Compound, Symmetry, Case, Functional, Remark, Result
K2BaZn2O4, "C2/m, No. 12", -, r²SCAN, -, "electrons per atom (filled shells, O 2p) 5.4; band centre from the valence band top (filled shells, O 2p) -1.44 eV"
(001) SrGeO3 surface, "P-1, No. 2", "top layer 2 Sr, then a half layer of O and O, from the bulk band edges", r²SCAN, -, surface electron affinity 0.75 eV
Cs3PuO4(OH)2·H2O, "P2_1/c, No. 14", -, r2SCAN+U, -, other spins edge below the valence band top 0.24 eV; other spins edge above the conduction band bottom 0.09 eV
K2NiF4-type Ba2PbO4, -, -, r2SCAN0, without LO-TO splitting, highest zone-center phonon 586 cm-1
Pd7O8, "Pm-3, No. 200", -, r²SCAN, -, "electrons per atom (filled shells, Pd 4d) 8.4; band centre from the Fermi level (filled shells, Pd 4d) -3.05 eV; electrons per atom (filled shells, O 2p) 4.9; band centre from the Fermi level (filled shells, O 2p) -4.72 eV"
KLiMnS2, I-4m2, -, r²SCAN, -, field gradient Vzz (S) 3.29 ×10²¹ V/m²; field gradient's asymmetry (S) 0.51; quadrupole coupling size (S) 5.52 MHz; highest NQR line (S) 2.88 MHz
InGa4BP6, "Cm, No. 8", -, PBEsol, -, hole mass (harmonic mean over directions) 0.217 m_e
MgAg4P2, R-3m, -, r²SCAN, elastically unstable, density 6.99 g/cm³
PdGeSeS2, "C2/m, No. 12", "sulfur vacancy, 4i site at (0.13, 0, 0.96)", r2SCAN+rVV10 with HSE06 band edges, -, transition level above valence band (+2/0) 0.42 eV; transition level below conduction band (+2/0) 1.62 eV; transition level above valence band (0/-1) 1.29 eV; transition level below conduction band (0/-1) 0.75 eV; transition level above valence band (-1/-2) 1.75 eV; transition level below conduction band (-1/-2) 0.30 eV
film of Ni (111) on Hf-terminated SrHfO3 (010), -, -, r2SCAN+rVV10, this method failed a lab check: a work of adhesion's change between two substrates, work of separation 1.57 J/m²; work of adhesion (at most twice the metal's surface energy) 1.57 J/m²; contact angle 111 degrees
Ca2Zn5Si3, "P4mm, No. 99", -, r²SCAN, -, states at the Fermi level per eV per atom of its element (Ca 3d) 0.24; states at the Fermi level per eV per atom of its element (Zn 3d) 0.010; states at the Fermi level per eV per atom of its element (Si 3p) 0.29
Ca3Pd2Al9, "Immm, No. 71", -, r²SCAN, -, colour CIELAB (L*) 80; colour CIELAB (a*) 2; colour CIELAB (b*) 1; colour CIELAB (C*) 2
MgAs2, "I4_122, No. 98", -, PBEsol+D3, -, electron effective mass 0.12 m_e
Ba2BiPtO6, "Fm-3m, No. 225", -, r²SCAN, -, bulk modulus 86 GPa
CaLa2Ru, "C2/m, No. 12", -, r²SCAN, -, absorption of a small sphere in water (400 to 700 nm) 17 μm²/μm³; absorption of a small sphere in water (700 to 1350 nm) 6.2 μm²/μm³
Cs3CrSe4, Aem2, -, r2SCAN+rVV10, -, site moments (Cr) 1.34 μB
CdHgSTe, "Cm, No. 8", -, r²SCAN, -, mean distance from Hg to its 4 nearest neighbours 2.692 Å
TiZr3SSe7, "P3m1, No. 156", "biaxial ε_∥ = +1%, (0001) plane", HISS+SOC, -, theoretical band gap 0.98 eV
MnZnTi2O6, "R3, No. 146", "neutral zinc antisite on the titanium site (site 2 of 2), calculated in a cell of 40 atoms", r²SCAN, -, net spin moment of the cell 18 μB; largest spin moment on one atom 4.217 μB
WPt5, "P-62m, No. 189", -, SevenNet-0 (machine-learned potential), -, lowest optical phonon at the zone centre (negative if imaginary) 58.35 cm⁻¹
Cd3Zn2Se2Te3, Imm2, -, PBEsol, without LO-TO splitting, highest zone-center phonon 196 cm-1
BaTiOF4, "Pbcm, No. 57", -, r²SCAN, -, highest mode slope 5.6 cm-1/GPa; highest mode Gruneisen parameter 0.37; least Gruneisen parameter of modes from 50 cm-1 -0.22; bulk modulus 57 GPa
Sc2Al2AsS3, "Imm2, No. 44", -, PET-OMAD-S (machine-learned potential), -, highest zone-centre vibration of the computed cell 312.2 cm⁻¹; energy of mixing from Sc4AsS3 and Al4AsS3 in the I4/mmm structure 111.4 meV/atom
In2V0.5Ti0.5O5, "Pnma, No. 62", random substitutional alloy, HSE06, -, theoretical band gap 2.14 eV
Zn4P6N12S, "I-43m, No. 217", aluminum-on-zinc substitution, r2SCAN with HSE06 band edges, -, transition level above valence band (+1/0) 4.97 eV; transition level below conduction band (+1/0) 0.85 eV; transition level above valence band (0/-1) 5.05 eV; transition level below conduction band (0/-1) 0.78 eV
6H-SiC, -, carbon interstitial, HSE06, -, emission width at 300 K (electron capture at charge +2) 0.57 eV
VFeCoIr, "Pmmm, No. 47", -, r²SCAN, -, "electrons per atom (filled shells, V 3d) 3.9; band centre from the Fermi level (filled shells, V 3d) -2.53 eV; electrons per atom (filled shells, Fe 3d) 6.7; band centre from the Fermi level (filled shells, Fe 3d) -3.01 eV; electrons per atom (filled shells, Co 3d) 7.8; band centre from the Fermi level (filled shells, Co 3d) -2.39 eV"
Y2Pt2BiSb, "Pm, No. 6", -, r²SCAN, -, states at the Fermi level 0.003 per eV per atom
Sr2Ca2Dy2NiAl2O11, "C2/m, No. 12", -, r²SCAN, -, volume 12.0 Å³/atom
Ba20Al5Ru7O44, "Pm, No. 6", -, r²SCAN, -, states at the Fermi level per eV per atom of its element (Ba 5d) 0.010; states at the Fermi level per eV per atom of its element (Al 3p) 0.007; states at the Fermi level per eV per atom of its element (Ru 4d) 0.60; states at the Fermi level per eV per atom of its element (O 2p) 0.048
Li2BaMn4N4, "I4/mmm, No. 139", -, r²SCAN, -, volume 12.2 Å³/atom
RbNbB2O6, Pmn21, -, r²SCAN, -, highest mode slope 3.6 cm-1/GPa; highest mode Gruneisen parameter 0.11; bulk modulus 47 GPa